With r2SCAN, we obtain for a (001) slab of SrMnNiP2 (strontium manganese nickel phosphide) (I-4m2) (terminated by half a plane of Sr over P) a mean of the two principal surface stresses (tension positive) of 0.6 N/m.
With r2SCAN+U, we obtain for Mg30MnFeO32 (magnesium manganese iron oxide) (Pmmm) a V_zz(Mn) of -0.62 ×10²¹ V/m², an EFG asymmetry (Mn) of 0.47, a magnitude of e²qQ/h at the Mn site of 4.96 MHz, a Mn NQR frequency ν_NQR (highest line) of 1.43 MHz, a V_zz(Fe) of 18.1 ×10²¹ V/m² and an EFG asymmetry (Fe) of 0.03.